## tetragonal Cu2InAlTe4 (space group #82), Fe_Cu, Wyck. 2c, x/a = 0, y/b = 0.5, z/c = 0.25
r2SCAN+rVV10 with HSE06 band edges results
ZPL position for electron capture by a center of charge +1: 0.93 eV
E_rel (e⁻ capture at q = +1): 0.10 eV
photoluminescence peak energy for radiative recombination of a conduction-band electron with the defect in charge state +1: 0.84 eV
emission FWHM at 300 K for electron capture in charge state +1: 0.17 eV

## gamma-BiB3O6 (space group P21/c), O vacancy, site 4e at 0.19 0.53 0.32
r2SCAN with HSE06 band edges results
remark: further charges may be stable
ZPL (h⁺ capture at q = 0): 3.54 eV
reorganization energy for hole capture by the q = 0 defect: 1.64 eV
average phonon energy for hole capture in charge state 0: 74 meV
classical hole capture barrier (q = 0): 0.56 eV
PL peak position for radiative hole capture by the 0 charge state: 1.91 eV
full width at half maximum of the emission band at 300 K for hole capture at charge 0: 0.87 eV

## rhombohedral SnS2 (space group #166), Al_Sn, Wyck. 6c, x/a = 0, y/b = 0, z/c = 0.44
r2SCAN+rVV10 with HSE06 band edges results
ZPL position for electron capture by a center of charge 0: 1.58 eV
E_rel (e⁻ capture at q = 0): 0.58 eV
mean energy of the phonons coupled to electron capture by a center of charge 0: 30 meV
lower bound on the Huang–Rhys factor S for electron capture in charge state 0: 19.3
classical energy barrier to non-radiative electron capture by the defect in charge state 0: 0.43 eV
photoluminescence peak energy for radiative recombination of a conduction-band electron with the defect in charge state 0: 1.00 eV

## 1T-ZrS2, Ni_Zr
hybrid DFT (HSE06) results
remark: further charges may be stable
ZPL position for electron capture by a center of charge -1: 1.07 eV
E_rel (e⁻ capture at q = -1): 0.58 eV
mean energy of the phonons coupled to electron capture by a center of charge -1: 30 meV
lower bound on the Huang–Rhys factor S for electron capture in charge state -1: 19.2
classical energy barrier to non-radiative electron capture by the defect in charge state -1: 0.10 eV
photoluminescence peak energy for radiative recombination of a conduction-band electron with the defect in charge state -1: 0.49 eV

## molybdenite (MoS2) (space group #194), In_Mo
hybrid DFT (HSE06) results
remark: further charges may be stable
ZPL position for electron capture by a center of charge 0: 1.00 eV
E_rel (e⁻ capture at q = 0): 0.04 eV
photoluminescence peak energy for radiative recombination of a conduction-band electron with the defect in charge state 0: 0.96 eV
emission FWHM at 300 K for electron capture in charge state 0: 0.11 eV

## triclinic Bi3SbO7 (space group #2), Sn_Bi, 2i position, fractional coordinates 0.26, 0.54, 0.37
r2SCAN with HSE06 band edges results
ZPL position for electron capture by a center of charge 0: 2.06 eV
E_rel (e⁻ capture at q = 0): 1.12 eV
mean energy of the phonons coupled to electron capture by a center of charge 0: 46 meV
lower bound on the Huang–Rhys factor S for electron capture in charge state 0: 24.5
classical energy barrier to non-radiative electron capture by the defect in charge state 0: 0.20 eV
photoluminescence peak energy for radiative recombination of a conduction-band electron with the defect in charge state 0: 0.94 eV

## monoclinic Ba2TiO4, v_Ba, on the 4e position, fractional coordinates 0.31, 0.16, 0.07
r2SCAN with HSE06 band edges results
remark: further charges may be stable
ZPL position for electron capture by a center of charge -1: 4.34 eV
E_rel (e⁻ capture at q = -1): 1.22 eV
mean energy of the phonons coupled to electron capture by a center of charge -1: 60 meV
lower bound on the Huang–Rhys factor S for electron capture in charge state -1: 20.3
classical energy barrier to non-radiative electron capture by the defect in charge state -1: 2.00 eV
photoluminescence peak energy for radiative recombination of a conduction-band electron with the defect in charge state -1: 3.12 eV

## K-phase YSiO2N (space group #15), N_Si, site (0.22, 0.46, 0.12), multiplicity 8, Wyckoff letter f
r2SCAN with HSE06 band edges results
remark: further charges may be stable; By its imaginary polar vibration the perfect crystal would distort at 0 K, and these numbers are for the undistorted form
ZPL position for electron capture by a center of charge +1: 3.09 eV
E_rel (e⁻ capture at q = +1): 1.51 eV
mean energy of the phonons coupled to electron capture by a center of charge +1: 88 meV
classical energy barrier to non-radiative electron capture by the defect in charge state +1: 0.42 eV
photoluminescence peak energy for radiative recombination of a conduction-band electron with the defect in charge state +1: 1.58 eV
emission FWHM at 300 K for electron capture in charge state +1: 0.88 eV

## Cu2MoSe4 (space group P-42m), Se vacancy
r2SCAN+rVV10 with HSE06 band edges results
ZPL position for electron capture by a center of charge +1: 1.13 eV
E_rel (e⁻ capture at q = +1): 0.29 eV
mean energy of the phonons coupled to electron capture by a center of charge +1: 12 meV
lower bound on the Huang–Rhys factor S for electron capture in charge state +1: 23.7
classical energy barrier to non-radiative electron capture by the defect in charge state +1: 0.63 eV
photoluminescence peak energy for radiative recombination of a conduction-band electron with the defect in charge state +1: 0.85 eV

## chalcopyrite BeSiP2, Be_i
r2SCAN with HSE06 band edges results
ZPL (h⁺ capture at q = +1): 1.20 eV
reorganization energy for hole capture by the q = +1 defect: 0.47 eV
PL peak position for radiative hole capture by the +1 charge state: 0.73 eV
full width at half maximum of the emission band at 300 K for hole capture at charge +1: 0.38 eV

## HfSiO4 (space group I41/amd), Ti on Si's site
hybrid DFT (HSE06) results
ZPL (h⁺ capture at q = -1): 5.45 eV
reorganization energy for hole capture by the q = -1 defect: 1.19 eV
average phonon energy for hole capture in charge state -1: 92 meV
Huang–Rhys factor (lower bound) for hole capture in the -1 charge state: 12.8
classical hole capture barrier (q = -1): 3.83 eV
PL peak position for radiative hole capture by the -1 charge state: 4.26 eV

## Gd2S3-type Y2O3, N_O, Wyck. 4c, x/a = 0.13, y/b = 0.25, z/c = 0.78
r2SCAN with HSE06 band edges results
ZPL position for electron capture by a center of charge 0: 2.23 eV

## cation-ordered rock-salt Li3NbO4, Cl_O, Wyckoff site 24g, x = 0.12, y = 0.12, z = 0.64
r2SCAN with HSE06 band edges results
ZPL (h⁺ capture at q = 0): 4.45 eV
reorganization energy for hole capture by the q = 0 defect: 1.16 eV
average phonon energy for hole capture in charge state 0: 70 meV
Huang–Rhys factor (lower bound) for hole capture in the 0 charge state: 16.5
PL peak position for radiative hole capture by the 0 charge state: 3.28 eV

## orthorhombic Cd2BeO3 (space group #36), v_O, crystallographic site 4a located at 0, 0.41, 0.16
r2SCAN with HSE06 band edges results
remark: further charges may be stable
ZPL (h⁺ capture at q = +1): 1.79 eV
reorganization energy for hole capture by the q = +1 defect: 0.49 eV
average phonon energy for hole capture in charge state +1: 44 meV
Huang–Rhys factor (lower bound) for hole capture in the +1 charge state: 11.2
classical hole capture barrier (q = +1): 0.85 eV
PL peak position for radiative hole capture by the +1 charge state: 1.29 eV

## SrLaAgSe2S (space group Cmcm), Ag vacancy
r2SCAN+rVV10 with HSE06 band edges results
ZPL position for electron capture by a center of charge 0: 1.80 eV
E_rel (e⁻ capture at q = 0): 0.72 eV
mean energy of the phonons coupled to electron capture by a center of charge 0: 18 meV
lower bound on the Huang–Rhys factor S for electron capture in charge state 0: 41.2
classical energy barrier to non-radiative electron capture by the defect in charge state 0: 0.40 eV
photoluminescence peak energy for radiative recombination of a conduction-band electron with the defect in charge state 0: 1.08 eV

## MgAl2O4 spinel (space group Fd-3m), Li on Mg's site
hybrid DFT (HSE06) results
remark: further charges may be stable
ZPL position for electron capture by a center of charge 0: 6.19 eV
E_rel (e⁻ capture at q = 0): 1.49 eV
mean energy of the phonons coupled to electron capture by a center of charge 0: 79 meV
lower bound on the Huang–Rhys factor S for electron capture in charge state 0: 19.0
classical energy barrier to non-radiative electron capture by the defect in charge state 0: 3.71 eV
photoluminescence peak energy for radiative recombination of a conduction-band electron with the defect in charge state 0: 4.70 eV